Simulation summary

Crystal & Space group & Theory & Result \\
\hline
La1 O1 Ru1 Sb1 & P4/nmm & r²SCAN & 5d-projected local density of states at the Fermi level per eV per lanthanum atom 0.066; 4f-projected local density of states at the Fermi level per eV per lanthanum atom 0.015; 4d-projected local density of states at the Fermi level per eV per ruthenium atom 0.87; 5s-projected local density of states at the Fermi level per eV per antimony atom 0.003; 5p-projected local density of states at the Fermi level per eV per antimony atom 0.14; 2p-projected local density of states at the Fermi level per eV per oxygen atom 0.013 \\
Sr3 Te7 Th1 & Imm2 & r2SCAN+rVV10 & 4d-projected local density of states at the Fermi level per eV per strontium atom 0.080; 6d-projected local density of states at the Fermi level per eV per thorium atom 0.058; 5f-projected local density of states at the Fermi level per eV per thorium atom 0.078; 5s-projected local density of states at the Fermi level per eV per tellurium atom 0.005; 5p-projected local density of states at the Fermi level per eV per tellurium atom 0.36 \\
Al1 Ca2 Ir3 & P6$_3$/mmc & r²SCAN & 3d-projected local density of states at the Fermi level per eV per calcium atom 0.22; 5d-projected local density of states at the Fermi level per eV per iridium atom 0.65; 3p-projected local density of states at the Fermi level per eV per aluminum atom 0.31 \\
Al4 Ca1 Gd1 Ni2 & Amm2 & r²SCAN & 3d-projected local density of states at the Fermi level per eV per calcium atom 0.35; 5d-projected local density of states at the Fermi level per eV per gadolinium atom 0.82; 4f-projected local density of states at the Fermi level per eV per gadolinium atom 0.028; 3d-projected local density of states at the Fermi level per eV per nickel atom 0.33; 3p-projected local density of states at the Fermi level per eV per aluminum atom 0.38 \\
Hf1 In1 Se2 & R3m & r2SCAN+rVV10 & 5s-projected local density of states at the Fermi level per eV per indium atom 0.087; 5p-projected local density of states at the Fermi level per eV per indium atom 0.57; 5d-projected local density of states at the Fermi level per eV per hafnium atom 0.76; 4p-projected local density of states at the Fermi level per eV per selenium atom 0.094 \\
Gd4 In1 Rh1 & F$\bar{4}$3m & r²SCAN & 5d-projected local density of states at the Fermi level per eV per gadolinium atom 0.74; 4f-projected local density of states at the Fermi level per eV per gadolinium atom 0.035; 4d-projected local density of states at the Fermi level per eV per rhodium atom 0.20; 5s-projected local density of states at the Fermi level per eV per indium atom 0.023; 5p-projected local density of states at the Fermi level per eV per indium atom 0.54 \\
Ti6CoIn2 & P-62m & r²SCAN & 3d-projected local density of states at the Fermi level per eV per titanium atom 1.31; 3d-projected local density of states at the Fermi level per eV per cobalt atom 0.77; 5s-projected local density of states at the Fermi level per eV per indium atom 0.017; 5p-projected local density of states at the Fermi level per eV per indium atom 0.23 \\
YMgInGa & Pmmm & r²SCAN & 4d-projected local density of states at the Fermi level per eV per yttrium atom 0.54; 5s-projected local density of states at the Fermi level per eV per indium atom 0.030; 5p-projected local density of states at the Fermi level per eV per indium atom 0.23; 4s-projected local density of states at the Fermi level per eV per gallium atom 0.030; 4p-projected local density of states at the Fermi level per eV per gallium atom 0.21 \\
As6 Ca3 Hf2 Zr1 & C2/m & r²SCAN & 3d-projected local density of states at the Fermi level per eV per calcium atom 0.076; 5d-projected local density of states at the Fermi level per eV per hafnium atom 0.16; 4d-projected local density of states at the Fermi level per eV per zirconium atom 0.21; 4s-projected local density of states at the Fermi level per eV per arsenic atom 0.001; 4p-projected local density of states at the Fermi level per eV per arsenic atom 0.092 \\
Mo4 Nb4 W3 & C2/m & r²SCAN & 4d-projected local density of states at the Fermi level per eV per niobium atom 0.40; 5d-projected local density of states at the Fermi level per eV per tungsten atom 0.34; 4d-projected local density of states at the Fermi level per eV per molybdenum atom 0.35 \\
Ca2 Mg1 Pt2 & Immm & r²SCAN & 3d-projected local density of states at the Fermi level per eV per calcium atom 0.34; 5d-projected local density of states at the Fermi level per eV per platinum atom 0.14 \\
Y2Zn4Al3 & Cmce & r²SCAN & 4d-projected local density of states at the Fermi level per eV per yttrium atom 1.11; 3d-projected local density of states at the Fermi level per eV per zinc atom 0.014; 3p-projected local density of states at the Fermi level per eV per aluminum atom 0.30 \\
MnRhSe2 & Pmm2 & r2SCAN+rVV10 & 3d-projected local density of states at the Fermi level per eV per manganese atom 0.55; 4d-projected local density of states at the Fermi level per eV per rhodium atom 1.18; 4p-projected local density of states at the Fermi level per eV per selenium atom 0.54 \\
La6Pt2Sn & Immm & r²SCAN & 5d-projected local density of states at the Fermi level per eV per lanthanum atom 0.98; 4f-projected local density of states at the Fermi level per eV per lanthanum atom 0.11; 5d-projected local density of states at the Fermi level per eV per platinum atom 0.16; 5s-projected local density of states at the Fermi level per eV per tin atom 0.029; 5p-projected local density of states at the Fermi level per eV per tin atom 0.34 \\
Ca1 Hf2 P3 & P$\bar{3}$m1 & r²SCAN & 3d-projected local density of states at the Fermi level per eV per calcium atom 0.085; 5d-projected local density of states at the Fermi level per eV per hafnium atom 0.45; 3p-projected local density of states at the Fermi level per eV per phosphorus atom 0.10 \\
Nb1 Rb1 Se3 & Cmc2$_1$ & r2SCAN+rVV10 & 4d-projected local density of states at the Fermi level per eV per niobium atom 0.10; 4p-projected local density of states at the Fermi level per eV per selenium atom 0.088 \\
Ca1 Cu1 In3 & I4mm & r²SCAN & 3d-projected local density of states at the Fermi level per eV per calcium atom 0.33; 3d-projected local density of states at the Fermi level per eV per copper atom 0.084; 5s-projected local density of states at the Fermi level per eV per indium atom 0.053; 5p-projected local density of states at the Fermi level per eV per indium atom 0.41 \\
Al1 Ca1 Mg2 & Cmcm & r²SCAN & 3d-projected local density of states at the Fermi level per eV per calcium atom 0.53; 3p-projected local density of states at the Fermi level per eV per aluminum atom 0.72 \\
Ca2PtGa10 & I4/mmm & r²SCAN & 3d-projected local density of states at the Fermi level per eV per calcium atom 0.20; 5d-projected local density of states at the Fermi level per eV per platinum atom 0.094; 4s-projected local density of states at the Fermi level per eV per gallium atom 0.052; 4p-projected local density of states at the Fermi level per eV per gallium atom 0.23 \\
Fe3 Ge2 Sc1 & P6/mmm & r²SCAN & 3d-projected local density of states at the Fermi level per eV per scandium atom 0.33; 3d-projected local density of states at the Fermi level per eV per iron atom 0.22; 4s-projected local density of states at the Fermi level per eV per germanium atom 0.013; 4p-projected local density of states at the Fermi level per eV per germanium atom 0.070 \\
VRhPt & Cmcm & r²SCAN & 3d-projected local density of states at the Fermi level per eV per vanadium atom 1.07; 4d-projected local density of states at the Fermi level per eV per rhodium atom 0.71; 5d-projected local density of states at the Fermi level per eV per platinum atom 0.29 \\
ordered W$_{0.5}$Mo$_{0.5}$Cr & Fm$\bar{3}$m & r²SCAN & 5d-projected local density of states at the Fermi level per eV per tungsten atom 0.24; 4d-projected local density of states at the Fermi level per eV per molybdenum atom 0.31; 3d-projected local density of states at the Fermi level per eV per chromium atom 0.57 \\
Sr3Ca2Mg & Cmmm & r²SCAN & 4d-projected local density of states at the Fermi level per eV per strontium atom 1.29; 3d-projected local density of states at the Fermi level per eV per calcium atom 0.67 \\
Ir2Pd3 & R-3m & r²SCAN & 5d-projected local density of states at the Fermi level per eV per iridium atom 1.17; 4d-projected local density of states at the Fermi level per eV per palladium atom 1.19 \\
La1 Rh1 Sn1 & Pnma & r²SCAN & 5d-projected local density of states at the Fermi level per eV per lanthanum atom 0.27; 4f-projected local density of states at the Fermi level per eV per lanthanum atom 0.044; 4d-projected local density of states at the Fermi level per eV per rhodium atom 0.19; 5s-projected local density of states at the Fermi level per eV per tin atom 0.017; 5p-projected local density of states at the Fermi level per eV per tin atom 0.25 \\
Sr2Mg15In2 & R-3m & r²SCAN & 4d-projected local density of states at the Fermi level per eV per strontium atom 0.75; 5s-projected local density of states at the Fermi level per eV per indium atom 0.031; 5p-projected local density of states at the Fermi level per eV per indium atom 0.34 \\
Au4 Ga1 Mg1 & Cmmm & r²SCAN & 5d-projected local density of states at the Fermi level per eV per gold atom 0.062; 4s-projected local density of states at the Fermi level per eV per gallium atom 0.13; 4p-projected local density of states at the Fermi level per eV per gallium atom 0.34 \\
CoZr6N4 & Cmcm & r²SCAN & 3d-projected local density of states at the Fermi level per eV per cobalt atom 0.68; 4d-projected local density of states at the Fermi level per eV per zirconium atom 0.49; 2p-projected local density of states at the Fermi level per eV per nitrogen atom 0.093 \\
Fe1 Pd6 Sc1 & Fm$\bar{3}$m & r²SCAN & 3d-projected local density of states at the Fermi level per eV per scandium atom 0.32; 3d-projected local density of states at the Fermi level per eV per iron atom 0.32; 4d-projected local density of states at the Fermi level per eV per palladium atom 0.40 \\
Na2 Ni1 O4 Tl1 & P2/m & r2SCAN+U & 6s-projected local density of states at the Fermi level per eV per thallium atom 0.00; 6p-projected local density of states at the Fermi level per eV per thallium atom 0.002; 3d-projected local density of states at the Fermi level per eV per nickel atom 0.045; 2p-projected local density of states at the Fermi level per eV per oxygen atom 0.055 \\
Cr1 Ir3 Ti4 & P4/mmm & r²SCAN & 3d-projected local density of states at the Fermi level per eV per titanium atom 0.74; 3d-projected local density of states at the Fermi level per eV per chromium atom 0.61; 5d-projected local density of states at the Fermi level per eV per iridium atom 0.74 \\
CaY2Si6 & P6/mmm & r²SCAN & 3d-projected local density of states at the Fermi level per eV per calcium atom 0.27; 4d-projected local density of states at the Fermi level per eV per yttrium atom 0.53; 3p-projected local density of states at the Fermi level per eV per silicon atom 0.32 \\